## β-Sn in I41/amd
PET-OMat-S (machine-learned potential) results
energy difference ΔE relative to the diamond-type (A4) structure: 29.17 meV atom⁻¹

## hexagonal diamond Si in P63/mmc
r²SCAN results
energy difference ΔE relative to the diamond-type (A4) structure: 13.08 meV atom⁻¹